First-principles data

Task: estimate the r2SCAN+rVV10 result for chromium rhodium telluride (Cr3RhTe8) [R-3m, #166].
Answer: volume 26 Å³/atom

Q: What does DFT-PBEsol give for intermetallic TiWCoAg [Pm, #6]?
A: The volume is 15 Å³/atom.

Q: What does DFT-PBEsol give for intermetallic VIrNi [P63/mmc, #194]?
A: The volume is 12 Å³/atom.

Q: What does DFT (r2SCAN) give for intermetallic Ca4Pt2Cu [R-3m, #166]?
A: The volume is 24 Å³/atom.